Calculated properties

farringtonite (Mg3(PO4)2) by NEVPT2 -> Ni²⁺ ³A_2 → ³T_2 transition energy 0.868 eV, ³T1(F) crystal-field transition energy of divalent nickel 1.51 eV, Ni²⁺ ³T_1(P) band position 3.17 eV